DFT results

## FeCoSi4 (space group R-3m)
PBE results
unit cell volume (hexagonal axes, Z = 3): 232.6 Å³
volume per atom: 12.92 Å³

## Sc3CuGe3 (space group #12)
r²SCAN+rVV10 results
unit cell volume: 495.9 Å³
number of formula units Z: 4

## NbTiSi (space group #139)
PBEsol results
unit cell volume: 185.0 Å³
number of atoms in the cell: 12

## SnTi3S8 (space group #12)
HSE06+D3(BJ) results
unit cell volume: 456.8 Å³
number of atoms in the cell: 24

## Y2O3 (space group #60)
PET-OMat-S (machine-learned potential) results
unit cell volume (20 atoms): 285.9 Å³
volume per atom: 14.30 Å³

## CuBC4N4 (space group #215)
LDA results
unit cell volume (10 atoms): 149.6 Å³

## AlN (space group #225)
LDA results
unit cell volume (Z = 4): 64.73 Å³

## ZnIn2Se4 (space group #160)
rev-vdW-DF2 results
unit cell volume (hexagonal axes): 561.1 Å³
number of formula units Z: 3

## Sm2Co3Ge5 (space group C2/c)
PBE results
unit cell volume (40 atoms): 672.8 Å³

## Sr5Pd2Au2 (space group #64)
r²SCAN results
unit cell volume (Z = 4): 1087 Å³

## SeS5 (space group #5)
PBE+D3(BJ) results
unit cell volume: 286.5 Å³
number of formula units Z: 2

## TlCrSnTe4 (space group #6)
r²SCAN+rVV10 results
unit cell volume: 231.6 Å³
number of formula units Z: 1